Formula  Space group  Theory  Result
CuInSnTe3Se  #1  GGA-PBEsol  volume of the unit cell (Z = 1) 211.2 Å³; volume per atom 30.17 Å³
LaScO3  P-6m2  MACE-MPA-0+D3(BJ) (machine-learned potential)  volume of the unit cell (Z = 1) 92.90 Å³; volume per atom 18.58 Å³
C20F18N4  P-1  rVV10  volume of the unit cell (42 atoms) 498.8 Å³
TiNb2Al  #131  r2SCAN+D3(BJ)-ATM+SOC  volume of the unit cell (8 atoms) 135.8 Å³
RbCd2BO3Br2  #155  GGA-PBEsol  volume of the unit cell (hexagonal axes, 27 atoms) 722.9 Å³; volume per atom 26.77 Å³
CsAc2Te3  #164  r²SCAN  volume of the unit cell 259.9 Å³; number of formula units Z 1; volume per atom 43.32 Å³
AgCuN2  #12  r²SCAN  volume of the unit cell 90.83 Å³; number of formula units Z 2
chalcopyrite LiGaTe2  I-42d  GGA-PBEsol  volume of the unit cell (Z = 4) 468.8 Å³